DFT results

Cm2Ti2O5S2 [I4/mmm] / DFT-r2SCAN / volume of the unit cell: 339.0 Å³ / number of atoms in the cell: 22
NdRu2Si2 [I4/mmm] / DFT-PBE / volume of the unit cell (10 atoms): 174.6 Å³ / volume per atom: 17.46 Å³
In4GaN4As [I-4m2] / DFT-PBEsol / volume of the unit cell (Z = 2): 332.4 Å³ / volume per atom: 16.62 Å³
ordered CoAlSn0.5Si0.5 [Imma] / HISS / volume of the unit cell: 355.8 Å³ / number of atoms in the cell: 24
LuDyO4 [Cm] / DFT-PBEsol / volume of the unit cell: 147.9 Å³ / number of formula units Z: 2
WSe2 (tungsten(IV) selenide) [R-3m] / DFT (LDA) / volume of the unit cell (hexagonal axes): 346.7 Å³ / number of atoms in the cell: 18
K4ZnBiSb [R3m] / PET-OMAD-S (machine-learned potential) / volume of the unit cell (hexagonal axes, Z = 3): 889.9 Å³
rutile niobium(IV) oxide / SevenNet-l3i5 (machine-learned potential) / volume of the unit cell (6 atoms): 73.41 Å³
Hf2Zr6ON [Fm-3m] / DFT-r2SCAN / volume of the unit cell: 749.5 Å³ / number of atoms in the cell: 40 / volume per atom: 18.74 Å³
SrB2O4 (strontium metaborate) [Aea2] / DFT-r2SCAN / volume of the unit cell (28 atoms): 344.1 Å³
Ag4AlGa [P321] / DFT-PBEsol / volume of the unit cell: 291.0 Å³ / number of formula units Z: 3
Ba3AgTe2O9 [P-3m1] / DFT-r2SCAN / volume of the unit cell (Z = 1): 226.6 Å³
Ac(CN2)Cl [P21/m] / r²SCAN+rVV10 / volume of the unit cell (Z = 2): 171.3 Å³
Pb3MgSnTe5 [R3m] / PET-OMAD-S (machine-learned potential) / volume of the unit cell (hexagonal axes): 942.1 Å³ / number of formula units Z: 3 / volume per atom: 31.40 Å³
AlB2-type yttrium diboride / DFT-PBEsol / volume of the unit cell: 35.47 Å³ / number of formula units Z: 1
SrCa2Zn3 [P4/mmm] / DFT-PBEsol / volume of the unit cell (6 atoms): 150.0 Å³
PtGe2 (platinum digermanide) [Pnnm] / BEEF-vdW / volume of the unit cell: 111.8 Å³ / number of atoms in the cell: 6
ordered Mg0.25Hg0.25Cd0.5Se [I-42m] / DFT-r2SCAN / volume of the unit cell: 453.3 Å³ / number of atoms in the cell: 16
NaLaTi2O6 (sodium lanthanum titanate) [P4/mmm] / DFT-PBEsol / volume of the unit cell: 116.0 Å³ / number of formula units Z: 1
ordered CdS0.5Te0.5 [Pmn2_1] / DFT-HSE06 / volume of the unit cell (8 atoms): 240.0 Å³ / volume per atom: 30.00 Å³
TiNbCN [R3m] / DFT (LDA) / volume of the unit cell (hexagonal axes): 121.1 Å³ / number of formula units Z: 3 / volume per atom: 10.10 Å³
NbMoV4 [I-4m2] / MS-PBEl / volume of the unit cell: 176.1 Å³ / number of atoms in the cell: 12 / volume per atom: 14.67 Å³
PtRh3 [P4/mmm] / DFT-HSE06 / volume of the unit cell: 55.60 Å³ / number of formula units Z: 1
SrCaPt2Ge2Si4 [Amm2] / DFT-PBEsol / volume of the unit cell: 370.1 Å³ / number of formula units Z: 2